DFT results

SrAc2Te3S3 (Pmmn) / r²SCAN+rVV10 / unit cell volume: 519.3 Å³ / number of atoms in the cell: 18
YCuAl2 (Cmcm) / r2SCAN / unit cell volume (Z = 4): 289.4 Å³ / volume per atom: 18.09 Å³
FeGaAl (I4mm) / MACE-MPA-0 (machine-learned potential) / unit cell volume (6 atoms): 77.06 Å³
GaB3Sb4 (Amm2) / PBEsol / unit cell volume: 326.2 Å³ / number of formula units Z: 2 / volume per atom: 20.39 Å³
CuAu-I GaAlAs2 / AM05 / unit cell volume: 91.60 Å³ / number of formula units Z: 1
BaSc2Te4O12 (P-1) / r2SCAN / unit cell volume (19 atoms): 321.7 Å³
Sc2NiVO6 (R3) / PBEsol (remark: doubtful) / unit cell volume (hexagonal axes, 30 atoms): 312.6 Å³
Cu2CrO5 (C2/c) / r²SCAN+U / unit cell volume: 367.4 Å³ / number of atoms in the cell: 32
HfZrTaTe6 (R3) / rev-vdW-DF2 / unit cell volume (hexagonal axes, Z = 3): 771.2 Å³
Na3GaF6 (R3) / r2SCAN / unit cell volume (hexagonal axes): 375.3 Å³ / number of atoms in the cell: 30
Mo2Cr21C6 (Fm-3m) / r2SCAN / unit cell volume (Z = 4): 1228 Å³ / volume per atom: 10.59 Å³
K4HgAs2 (R-3m) / HSE06+D3 / unit cell volume (hexagonal axes, Z = 3): 748.6 Å³ / volume per atom: 35.65 Å³